Simulation summary

According to r2SCAN with spin-orbit coupling in second variation, tetragonal cobalt(II) selenide has an orbital contribution μ_L to the moment of the most magnetic atom in r²SCAN of 0.092 μ_B.